Crystal; Space group; Case; Theory; Remark; Result
Pd36B7; C2; -; DFT-r2SCAN; -; formation energy from the elements -0.19 eV/atom
Ag5CuF8; I-4, no. 82; -; r2SCAN+U; -; magnetic moment on the copper atom 0.77 Bohr magnetons
CaMg6Zn6; P6/mmm; -; DFT-r2SCAN; -; volume per atom 18.6 A^3/atom
Ra2Sn; Fm-3m, no. 225; -; DFT-r2SCAN; -; "distance to the convex hull 32 meV/atom; crystal binding energy relative to isolated atoms 2.66 eV/atom; theoretical density 5.85 g cm⁻³; formation energy with SOC -0.601 eV/atom"
EuPb3; Pm-3m, no. 221; -; DFT-r2SCAN; -; "11 component of the elastic stiffness tensor in Voigt notation 70.2 GPa; 12 component of the elastic stiffness tensor in Voigt notation 30.0 GPa; 44 component of the elastic stiffness tensor in Voigt notation 25.8 GPa"
ordered In0.5Ga0.5Te; -; zinc-for-indium substitution in a sheet, 1 in 9; HISS; doubtful; net spin magnetic moment per cell 1 Bohr magnetons
BiCuO3; Pnma, no. 62; neutral vacant copper site, Cu-rich; DFT-r2SCAN; -; "defect formation energy (no ionic relaxation) 5.62 eV; change in net magnetic moment 1 Bohr magnetons"
RaHg4F12; Im-3m, no. 229; -; DFT-r2SCAN; -; "avg. Bader charge (Ra) 1.78 e; avg. Bader charge (Hg) 1.52 e; avg. Bader charge (F) -0.66 e"